Computed values

PET-OMat-S (machine-learned potential) run on CdZn2Be2SSe4 (Imm2, No. 44) finished: incompressibility = 60 GPa
r2SCAN+rVV10 run on C10H10Cu3N4O12 (P21/c) finished: incompressibility = 38 GPa
r²SCAN run on aluminum nitride (AlN) (Pmn2_1, No. 31) finished: incompressibility = 202 GPa [measured: AlN (wurtzite, P63mc): bulk modulus 220 GPa]
r²SCAN run on ordered Hf0.75Zr0.25O2 (P-1, No. 2) finished: incompressibility = 202 GPa
rev-vdW-DF2 run on AlPSnS (P3m1) finished: incompressibility = 33 GPa
r2SCAN+U run on lithium cobalt silicate (Li2CoSiO4) (Pna2_1, No. 33) finished: incompressibility = 97 GPa
r2SCAN+rVV10 run on spinel MgLu2Se4 finished: incompressibility = 61 GPa
r2SCAN+U+rVV10 run on MnMg2F6 (P-31m, No. 162) finished: incompressibility = 98 GPa
GGA-PBEsol run on GaSc3O (P6_3/mmc, No. 194) finished: incompressibility = 97 GPa
r²SCAN run on Ni5TiSi (P4/mmm, No. 123) finished: incompressibility = 201 GPa
r²SCAN run on pyrite-type germanium dioxide finished: incompressibility = 281 GPa [measured: GeO2 (amorphous): bulk modulus 23 GPa]
PET-MAD-S 1.6+D3(BJ) (machine-learned potential) run on Cu2NaKS2 (Imm2, No. 44) finished: incompressibility = 48 GPa